{"formula": "ordered Ta1.5Nb0.5O3", "sg": "No. 2", "xc": "HSE06", "Nb2O3–Ta2O3 mixing energy (R-3 endmembers as reference) [meV/atom]": -18.09}